Within r²SCAN+rVV10, the monoclinic hafnium tritelluride (001)/cubic cadmium telluride (110) interface is found to have a shortest distance across the interface of 3.68 angstrom and an interfacial dipole energy of 0.00 eV.